First-principles data

1. HoB3 (Pmc21): r²SCAN mass that the first step takes up as Mg 36.9 %